Cl6 Na2 Pd1 (P2$_1$/c, no. 14)
functional: r²SCAN
energy separation between the two highest valence bands: 0.00 eV

Ca1 Cl3 Sb1 Sr2 (P4/mmm, no. 123)
functional: LDA
⟨ε$_∞$⟩: 4.648
mean long-wavelength refractive index: 2.156

tetragonal scheelite LuNbO$_4$
functional: r²SCAN
V/N: 11.9 A^3/atom

Al11 Hf4 Si1 (Pmmm, no. 47)
functional: r²SCAN
resistivity–mean free path product along the worst axis: 28.2 ×10⁻¹⁶ Ω m²